Calculated properties

Ti2MnRh2CuAl2 (space group P-4m2) by r2SCAN meta-GGA -> energy above the hull (EAH) 0.0 meV/atom, cohesion energy 5.02 eV per atom, Fermi-level density of states 0.31 per eV per atom, bare Sommerfeld coefficient 5.76 mJ/(mol K²), crystallographic density Dx 7.30 g/cm³
Ba2Cu3Ge5 (space group Ibam) by r2SCAN meta-GGA -> energy above the hull (EAH) 51 meV/atom, cohesion energy 3.86 eV per atom, Fermi-level density of states 0.31 per eV per atom, bare Sommerfeld coefficient 7.4 mJ/(mol K²), crystallographic density Dx 6.73 g/cm³
Ni3Cu (space group P-6m2) by r2SCAN meta-GGA -> energy above the hull (EAH) 48 meV/atom, cohesion energy 4.41 eV per atom, Fermi-level density of states 0.79 per eV per atom, bare Sommerfeld coefficient 7.44 mJ/(mol K²), crystallographic density Dx 9.24 g/cm³
La2RuIr3P4 (space group P-4m2) by r2SCAN meta-GGA -> energy above the hull (EAH) 0.0 meV/atom, cohesion energy 6.07 eV per atom, Fermi-level density of states 0.39 per eV per atom, bare Sommerfeld coefficient 9.2 mJ/(mol K²), crystallographic density Dx 10.55 g/cm³, ΔHf (incl. SOC) -1.152 eV per atom